DFT results

Q: What does a learned potential, harmonic, on a structure that the potential relaxed and DFT didn't give for NaCu3Se2 (space group P4/nmm) (element: Cu)?
A: The minimum optical mode frequency at Γ from a machine-learning force field (MLFF, imaginary modes negative) is -23 cm-1, the ML-potential frequency of the top Gamma-point phonon excluding the LO shift is 203 cm-1, the lowest phonon frequency at cell-doubling wavevectors from a machine-learning potential (negative if imaginary) is -27 cm-1, the imaginary soft-mode frequency from an ML potential (most negative value, 0 if none) is -27 cm-1 and the highest phonon frequency from a machine-learned interatomic potential is 217 cm-1.

Task: estimate the PET-MAD, harmonic, on a structure that the potential relaxed and DFT didn't result for NaCd4As3 (space group R-3m) (element: Na).
Answer: minimum optical mode frequency at Γ from a machine-learning force field (MLFF, imaginary modes negative) 33 cm-1, ML-potential frequency of the top Gamma-point phonon excluding the LO shift 185 cm-1, lowest phonon frequency at cell-doubling wavevectors from a machine-learning potential (negative if imaginary) -11 cm-1, imaginary soft-mode frequency from an ML potential (most negative value, 0 if none) -11 cm-1 and highest phonon frequency from a machine-learned interatomic potential 206 cm-1

Q: What does PET-OMat, harmonic (on a structure that the potential relaxed and DFT didn't) give for PuCrH9 (space group P-6m2, No. 187)?
A: The minimum optical mode frequency at Γ from a machine-learning force field (MLFF, imaginary modes negative) is 145 cm-1, the ML-potential frequency of the top Gamma-point phonon excluding the LO shift is 1903 cm-1, the lowest phonon frequency at cell-doubling wavevectors from a machine-learning potential (negative if imaginary) is 61 cm-1, the imaginary soft-mode frequency from an ML potential (most negative value, 0 if none) is 0 cm-1, the highest phonon frequency from a machine-learned interatomic potential is 1944 cm-1 and the average vibrational frequency calculated with a machine-learned force field is 979 cm-1.

Task: estimate the PET-MAD, harmonic (on a structure that the potential relaxed and DFT didn't) result for ScTaO4 (space group I-4m2, No. 119).
Answer: minimum optical mode frequency at Γ from a machine-learning force field (MLFF, imaginary modes negative) 104 cm-1, ML-potential frequency of the top Gamma-point phonon excluding the LO shift 672 cm-1, lowest phonon frequency at cell-doubling wavevectors from a machine-learning potential (negative if imaginary) 34 cm-1, imaginary soft-mode frequency from an ML potential (most negative value, 0 if none) 0 cm-1, highest phonon frequency from a machine-learned interatomic potential 888 cm-1 and average vibrational frequency calculated with a machine-learned force field 368 cm-1

Q: What does a learned potential, harmonic, on a structure that the potential relaxed and DFT didn't give for Tl3CuSn2S6 (space group P63)?
A: The minimum optical mode frequency at Γ from a machine-learning force field (MLFF, imaginary modes negative) is 28 cm-1, the ML-potential frequency of the top Gamma-point phonon excluding the LO shift is 317 cm-1, the lowest phonon frequency at cell-doubling wavevectors from a machine-learning potential (negative if imaginary) is 19 cm-1, the imaginary soft-mode frequency from an ML potential (most negative value, 0 if none) is 0 cm-1, the highest phonon frequency from a machine-learned interatomic potential is 318 cm-1 and the average vibrational frequency calculated with a machine-learned force field is 156 cm-1.

Task: estimate the a learned potential, harmonic, on a structure that the potential relaxed and DFT didn't result for Sr3TiNb2O10 (space group P21/m).
Answer: minimum optical mode frequency at Γ from a machine-learning force field (MLFF, imaginary modes negative) -130 cm-1, ML-potential frequency of the top Gamma-point phonon excluding the LO shift 864 cm-1, lowest phonon frequency at cell-doubling wavevectors from a machine-learning potential (negative if imaginary) -130 cm-1, imaginary soft-mode frequency from an ML potential (most negative value, 0 if none) -130 cm-1 and highest phonon frequency from a machine-learned interatomic potential 905 cm-1

Task: estimate the PET-MAD, harmonic (on a structure that the potential relaxed and DFT didn't) result for Rb2PtO (space group P4/mbm, No. 127).
Answer: minimum optical mode frequency at Γ from a machine-learning force field (MLFF, imaginary modes negative) 41 cm-1, ML-potential frequency of the top Gamma-point phonon excluding the LO shift 606 cm-1, lowest phonon frequency at cell-doubling wavevectors from a machine-learning potential (negative if imaginary) 4 cm-1, imaginary soft-mode frequency from an ML potential (most negative value, 0 if none) 0 cm-1, highest phonon frequency from a machine-learned interatomic potential 704 cm-1 and average vibrational frequency calculated with a machine-learned force field 143 cm-1

Q: What does a learned potential, harmonic, on a structure that the potential relaxed and DFT didn't give for La2Be2TiO7 (space group P-421m, No. 113)?
A: The minimum optical mode frequency at Γ from a machine-learning force field (MLFF, imaginary modes negative) is 96 cm-1, the ML-potential frequency of the top Gamma-point phonon excluding the LO shift is 960 cm-1, the lowest phonon frequency at cell-doubling wavevectors from a machine-learning potential (negative if imaginary) is 70 cm-1, the imaginary soft-mode frequency from an ML potential (most negative value, 0 if none) is 0 cm-1, the highest phonon frequency from a machine-learned interatomic potential is 1012 cm-1 and the average vibrational frequency calculated with a machine-learned force field is 418 cm-1.